Simulation summary

* tetragonal intermetallic ScMg4Au5 [No. 123]: r²SCAN states at Fermi level with spin-orbit coupling 0.35 per eV per atom
* cubic lanthanum yttrium oxide LaY3O6 [No. 206]: r²SCAN electron density of states mass 0.57 m_e, effective density of conduction states at 300 K 1.1e+19 per cm³, distance to the next conduction band 0.12 eV, hole mass 3.3 m_e, hole density of states mass 9.0 m_e, effective density of valence states at 300 K 6.8e+20 per cm³
* orthorhombic Ca4MgN6Si2 [No. 70], Al at the Si position, at the allowed chemical potentials that minimize its formation energy: r2SCAN with HSE06 band edges (remark: further charges may be stable) formation energy with Fermi level in mid gap 0.34 eV
* Ir(111)/brookite-structured TiO2(110) interface: r2SCAN+rVV10 with HSE06 band edges electron barrier 0.765 eV
* Fm-3m Ir(111) on P63/mmc Lu(0001): r2SCAN+rVV10 work of separation 5.21 J/m², shortest distance across 2.53 Å, contact potential 2.06 eV
* CaGe [Cmcm]: r²SCAN interband ε2 (3 eV) 14, interband ε2 (5 eV) 6.9
* tetragonal NaBH4 (sodium tetrahydroborate) [No. 137], Si at the B position, at the chemical potentials of the host's decomposition phases: r2SCAN with HSE06 band edges (remark: further charges may be stable) formation energy with Fermi level in mid gap 1.68 eV
* MoRh2Pt [Ama2]: r²SCAN elastic constant (C44) 132 GPa, elastic constant (C55) 92.1 GPa, elastic constant (C66) 96.9 GPa